Simulation summary

| compound | space group | case | method | remark | result |
|---|---|---|---|---|---|
| RbCrSe2 | R3m | at 300 K | r²SCAN | - | lattice thermal conductivity (a) 5.4 W/(m K); lattice thermal conductivity (b) 5.4 W/(m K); lattice thermal conductivity (c) 2.5 W/(m K) |
| 3R-silver indium oxide | - | [112̄0] axis strained uniaxially by -1% | r²SCAN | - | energy relative to the unstrained cell 0.659 meV/atom; uniaxial stress, positive in tension -1.442 GPa |
| Hf₂Ta₅Co₆ | R3̄m | - | r²SCAN | - | mean Bader charge (Hf) 1.16 e; mean Bader charge (Ta) 0.51 e; mean Bader charge (Co) -0.82 e |
| Cd₃Zn₂SeTe₄ | R3m | - | PET-OMat-S (machine-learned potential) | without LO-TO splitting | highest zone-center phonon 183 cm⁻¹ |
| ScZrFe₄ | F4̄3m | - | r2SCAN+SOC | - | orbital moments (spins along a, Sc) -0.003 μB; orbital moments (spins along a, Zr) -0.015 μB; orbital moments (spins along a, Fe) 0.036 μB |
| Sc2ZrAgO | P4/mmm | - | r²SCAN | - | states at the Fermi level 0.41 per eV per atom |
| CsAlS₂ | C2/c | [010] axis strained uniaxially by -0.75% | r²SCAN | - | volume 31.1 Å³ per atom |
| BaCaAg2As2 | P-3m1 | - | HSE06 | - | calculated least direct gap 0.58 eV; calculated band gap with spin-orbit coupling 0.53 eV |
| CsGaH₄ (100) | Pnma | film thickness 9.9 Å | HSE06 | - | surface ionization energy 6.84 eV |
| Y₂Ru₃IrGe₄ | P4̄m2 | - | r²SCAN | - | mean interband ε2 from 800 to 2500 nm 19 |
| Zr5In4 | I4/mmm | - | r²SCAN | - | mean surface energy of the equilibrium shape 1.41 J/m²; flatness of the equilibrium shape 1; elongation of the equilibrium shape 1.17; sphericity of the equilibrium shape 0.93; formation energy of a 5 nm particle -0.130 eV per atom |
| CaZrAs | I4/mmm | - | r²SCAN | - | interband ε2 (3 eV) 8.5; interband ε2 (5 eV) 8.1 |